trigonal WSiC₂ [P3m1, no. 156] by r2SCAN → unit cell volume (Z = 2) 91.90 Å³, volume per atom 11.49 Å³